Crystal & Symmetry & Theory & Remark & Result \\
\hline
hcp Mg & - & r2SCAN & - & unit cell volume 45.15 Å³; number of atoms in the cell 2; volume per atom 22.57 Å³ \\
Zr$_4$AgGa & I422 & HSE06 & - & unit cell volume 249.8 Å³; number of atoms in the cell 12; volume per atom 20.82 Å³ \\
Hg$_4$Zn$_2$Se$_2$STe$_3$ & Pm & PET-OMAD-S (machine-learned potential) & - & unit cell volume 344.2 Å³; number of formula units Z 1; volume per atom 28.68 Å³ \\
D022 NbGa$_3$ & - & r2SCAN & - & unit cell volume 125.4 Å³; number of formula units Z 2 \\
WRu$_3$ & P6$_3$/mmc & PET-OMAD-S (machine-learned potential) & - & unit cell volume (8 atoms) 110.9 Å³ \\
Zr$_3$Ta$_3$Ir$_2$ & Pmm2 & r2SCAN & - & unit cell volume 145.6 Å³; number of atoms in the cell 8; volume per atom 18.20 Å³ \\
ordered Zr$_5$Al$_{0.5}$Ga$_{0.5}$Pb$_3$ & P$\bar{3}$1m & PET-MAD-S 1.6 (machine-learned potential) & - & unit cell volume (18 atoms) 401.4 Å³ \\
ordered Cd$_{0.5}$Zn$_{0.5}$S$_{0.75}$Se$_{0.25}$ & P3m1 & MACE-MPA-0 (machine-learned potential) & - & unit cell volume (8 atoms) 192.9 Å³ \\
wolframite-type ScTaO$_4$ & P2/c & r2SCAN & - & unit cell volume 140.7 Å³; number of atoms in the cell 12 \\
GaSiSe & R-3m & HSE06+D3 & - & unit cell volume (hexagonal axes, 18 atoms) 403.0 Å³; volume per atom 22.39 Å³ \\
AlAsO4 & Cmcm & SevenNet-l3i5 (machine-learned potential) & - & unit cell volume (24 atoms) 262.1 Å³ \\
Ca$_5$In$_4$Al & P4/mmm & r2SCAN & - & unit cell volume 277.7 Å³; number of formula units Z 1 \\
GaCCl & P$\bar{3}$m1 & LDA & - & unit cell volume (6 atoms) 87.74 Å³; volume per atom 14.62 Å³ \\
HfZr$_2$Rh & P4/mmm & PBEsol & - & unit cell volume 77.48 Å³; number of formula units Z 1 \\
Al3NAs2 & I-4m2 & PET-OMAD-S (machine-learned potential) & - & unit cell volume (Z = 2) 213.0 Å³ \\
SrYMg$_4$Pt$_2$ & Pm & PBEsol & - & unit cell volume 180.0 Å³; number of atoms in the cell 8 \\
Mg2Ir2Be & P4/mbm & r2SCAN & - & unit cell volume (10 atoms) 150.6 Å³ \\
K$_4$CuBr$_5$ & R3m & PBEsol & - & unit cell volume (hexagonal axes) 1211 Å³; number of formula units Z 3 \\
Na$_2$Ni$_3$O$_5$ & C2/m & r2SCAN+U+rVV10 & - & unit cell volume 387.6 Å³; number of formula units Z 4 \\
KBiO$_2$ & C2/c & r2SCAN & - & unit cell volume 305.8 Å³; number of atoms in the cell 16; volume per atom 19.11 Å³ \\
H2Sb2HfO6 & P-3m1 & MACE-MPA-0+D3(BJ) (machine-learned potential) & - & unit cell volume 163.3 Å³; number of atoms in the cell 11 \\
MnGe & P213 & r2SCAN & doubtful & unit cell volume 110.6 Å³; number of formula units Z 4; volume per atom 13.83 Å³ \\
InGa$_3$O$_6$ & R3 & MACE-MPA-0+D3(BJ) (machine-learned potential) & - & unit cell volume (hexagonal axes) 316.1 Å³; number of formula units Z 3 \\
LiCu$_3$Se$_3$ & Pmmn & r2SCAN+rVV10 & - & unit cell volume (14 atoms) 268.0 Å³ \\
SiPF & P3m1 & r2SCAN+rVV10 & - & unit cell volume 57.27 Å³; number of formula units Z 1; volume per atom 19.09 Å³ \\
HfTiMnPd & P4mm & r2SCAN & - & unit cell volume 61.97 Å³; number of formula units Z 1; volume per atom 15.49 Å³ \\
Ni$_4$Co & I4/m & SevenNet-l3i5 (machine-learned potential) & - & unit cell volume 108.2 Å³; number of formula units Z 2 \\
WIr$_2$Co & Ama2 & MACE-MPA-0 (machine-learned potential) & - & unit cell volume 220.6 Å³; number of formula units Z 4 \\
ordered MgGe$_{0.5}$Si$_{0.5}$ & Amm2 & PBEsol & - & unit cell volume 152.3 Å³; number of atoms in the cell 8 \\
Ti$_3$VO$_6$ & R3 & r2SCAN & - & unit cell volume (hexagonal axes, 30 atoms) 309.1 Å³; volume per atom 10.30 Å³ \\
Sc6YN7 & I4/mmm & PBEsol & - & unit cell volume 326.1 Å³; number of atoms in the cell 28; volume per atom 11.65 Å³ \\
Cs$_2$GaAlSe$_4$ & C2 & r2SCAN & - & unit cell volume 557.9 Å³; number of formula units Z 2; volume per atom 34.87 Å³ \\